formula	symmetry	functional	remark	result
cubic FeMnSiV	F-43m, cubic	r²SCAN	-	unit cell volume (16 atoms) 173.8 Å³; volume per atom 10.86 Å³
tetragonal CuGaS4Zn2	P-42m, tetragonal	r²SCAN	-	volume of the conventional unit cell (8 atoms) 152.6 Å³
hexagonal H3O3Pr	-	PBE	-	volume of the unit cell (14 atoms) 138.3 Å³; volume per atom 9.879 Å³
cubic AgSc2Sn	Fm-3m, cubic	PBEsol	-	unit cell volume 327.6 Å³; number of formula units Z 4
tetragonal AsGa4PSb2	P-4m2, tetragonal	r²SCAN	-	volume of the unit cell 200.0 Å³; number of formula units Z 1
trigonal CsF6KRh	P3m1, trigonal	r²SCAN	doubtful	conventional cell volume (9 atoms) 151.9 Å³
CrIr7	Fm-3m	PET-OMat-S (machine-learned potential)	-	volume of the unit cell 455.7 Å³; number of atoms in the cell 32
4H-zinc monosulfide	-	SevenNet-0+D3(BJ) (machine-learned potential)	-	unit-cell volume 156.2 Å³; number of formula units Z 4